Simulation summary

At the DFT-r2SCAN level, Sr2YAsO6 (space group Fm-3m) shows an elastic constant C11 of 312 GPa, an elastic constant C12 of 82.6 GPa and an elastic constant C44 of 69.0 GPa.
At the r2SCAN+rVV10 level, C3H5LiO4 (space group P21/c) shows an elastic constant C46 of 2.9 GPa.
At the r2SCAN+rVV10 level, talc (Mg3Si4O10(OH)2) (space group P-1, triclinic) shows an elastic constant C11 of 237 GPa, an elastic constant C12 of 59.9 GPa, an elastic constant C13 of -0.5 GPa, an elastic constant C22 of 235 GPa, an elastic constant C23 of 5.2 GPa and an elastic constant C33 of 59.5 GPa.
At the r2SCAN+rVV10 level, BaSnS3 (space group C2/c, monoclinic) (remark: elastically unstable) shows an elastic constant C11 of 62.8 GPa, an elastic constant C12 of 30.0 GPa, an elastic constant C13 of 22.3 GPa, an elastic constant C22 of 77.0 GPa, an elastic constant C23 of 21.8 GPa and an elastic constant C33 of 114 GPa.
According to r2SCAN+rVV10, C6H8Br2HgN2 (space group P-1, triclinic) has an elastic constant C11 of 22.4 GPa, an elastic constant C12 of 6.2 GPa, an elastic constant C13 of 6.9 GPa, an elastic constant C22 of 22.8 GPa, an elastic constant C23 of 9.0 GPa and an elastic constant C33 of 19.5 GPa.
According to DFT-r2SCAN, Sr2GdCu2GaO7 (space group Ima2, orthorhombic) has an elastic constant C44 of 68.3 GPa, an elastic constant C55 of 51.0 GPa and an elastic constant C66 of 54.7 GPa.
According to DFT-r2SCAN, CaLaNi2Pt6B2 (space group Cmmm) has an elastic constant C44 of 62.8 GPa, an elastic constant C55 of 59.1 GPa and an elastic constant C66 of 84.4 GPa.
At the DFT-r2SCAN level, ordered Ga0.5Al0.5PO4 (space group C2, monoclinic) shows an elastic constant C44 of 47.8 GPa, an elastic constant C55 of 46.6 GPa, an elastic constant C66 of 20.9 GPa, an elastic constant C15 of 0.2 GPa, an elastic constant C25 of 1.3 GPa and an elastic constant C35 of -1.1 GPa.
According to r2SCAN+rVV10, C5H10N3O4P (space group P-1, triclinic) has an elastic constant C44 of 8.8 GPa, an elastic constant C55 of 12.3 GPa, an elastic constant C66 of 5.0 GPa, an elastic constant C14 of 4.9 GPa, an elastic constant C15 of 3.1 GPa and an elastic constant C16 of 1.3 GPa.
According to r2SCAN+rVV10, C3H11N6O3PS2 (space group P-1, triclinic) has an elastic constant C11 of 31.3 GPa, an elastic constant C12 of 9.6 GPa, an elastic constant C13 of 17.4 GPa, an elastic constant C22 of 39.2 GPa, an elastic constant C23 of 13.1 GPa and an elastic constant C33 of 31.9 GPa.
At the DFT-r2SCAN level, TiCuGa2 (space group P4/mmm, tetragonal) shows an elastic constant C11 of 210 GPa, an elastic constant C12 of 93.5 GPa, an elastic constant C13 of 86.5 GPa, an elastic constant C33 of 222 GPa, an elastic constant C44 of 86.5 GPa and an elastic constant C66 of 83.0 GPa.
At the DFT-r2SCAN level, Ba12Ag6In (space group Im-3, cubic) shows an elastic constant C11 of 28.7 GPa, an elastic constant C12 of 7.8 GPa and an elastic constant C44 of 7.9 GPa.
At the r2SCAN+rVV10 level, Cs4Ga2Se5 (space group P-1) shows an elastic constant C45 of 0.9 GPa, an elastic constant C46 of -4.1 GPa and an elastic constant C56 of -0.1 GPa.
According to DFT-r2SCAN, Y8Ge5As (space group I-4, tetragonal) has an elastic constant C11 of 146 GPa, an elastic constant C12 of 39.0 GPa, an elastic constant C13 of 34.4 GPa, an elastic constant C33 of 145 GPa, an elastic constant C44 of 35.4 GPa and an elastic constant C66 of 36.9 GPa.
According to DFT-r2SCAN, Mg5Au4Ga4 (space group I4/m, tetragonal) has an elastic constant C11 of 102 GPa, an elastic constant C12 of 71.7 GPa, an elastic constant C13 of 64.8 GPa, an elastic constant C33 of 102 GPa, an elastic constant C44 of 18.6 GPa and an elastic constant C66 of 13.6 GPa.
According to r2SCAN+rVV10, C17H38N4O3 (space group P1) has an elastic constant C44 of 5.1 GPa, an elastic constant C55 of 5.2 GPa, an elastic constant C66 of 3.5 GPa, an elastic constant C14 of 2.0 GPa, an elastic constant C15 of -1.7 GPa and an elastic constant C16 of 0.8 GPa.
At the r2SCAN+rVV10 and r2SCAN level, ZnInAlTe4 (space group I-4) shows an elastic constant C16 of 0.4 GPa.
At the DFT-r2SCAN level, Ta2NbSb (space group Ama2) shows an elastic constant C11 of 376 GPa, an elastic constant C12 of 105 GPa, an elastic constant C13 of 105 GPa, an elastic constant C22 of 307 GPa, an elastic constant C23 of 165 GPa and an elastic constant C33 of 308 GPa.
According to DFT-r2SCAN, Ca2Ag2Zn (space group P4/mbm) has an elastic constant C11 of 38.0 GPa, an elastic constant C12 of 38.9 GPa, an elastic constant C13 of 39.4 GPa, an elastic constant C33 of 56.7 GPa, an elastic constant C44 of 21.7 GPa and an elastic constant C66 of 20.1 GPa.
At the DFT-r2SCAN level, Y3CoAl3 (space group C2/m, monoclinic) shows an elastic constant C44 of 68.3 GPa, an elastic constant C55 of 51.8 GPa, an elastic constant C66 of 28.3 GPa, an elastic constant C15 of -4.7 GPa, an elastic constant C25 of 8.3 GPa and an elastic constant C35 of -4.1 GPa.
At the DFT-r2SCAN level, YCu2Al5 (space group Immm, orthorhombic) shows an elastic constant C11 of 181 GPa, an elastic constant C12 of 60.6 GPa, an elastic constant C13 of 53.8 GPa, an elastic constant C22 of 204 GPa, an elastic constant C23 of 61.4 GPa and an elastic constant C33 of 181 GPa.
According to r2SCAN+U, ZnFeO3 (space group P-1, triclinic) has an elastic constant C44 of 30.3 GPa, an elastic constant C55 of 44.5 GPa, an elastic constant C66 of 81.2 GPa, an elastic constant C14 of 21.2 GPa, an elastic constant C15 of 19.9 GPa and an elastic constant C16 of 16.3 GPa.
According to DFT-r2SCAN, La12GeSi6 (space group Im-3, cubic) has an elastic constant C11 of 67.5 GPa, an elastic constant C12 of 26.3 GPa and an elastic constant C44 of 2.2 GPa.
At the DFT-r2SCAN level, LaPd3Se4 (space group Pm-3n, cubic) shows an elastic constant C11 of 131 GPa, an elastic constant C12 of 72.4 GPa and an elastic constant C44 of 26.7 GPa.